Hg5S2Se3 [No. 160] (on the lattice of Cd5S2Se3) was studied in r2SCAN, where its mean distance to the nearest neighbour equals 2.598 Å and its mean distance from the Hg site to its 4 nearest neighbours equals 2.613 Å.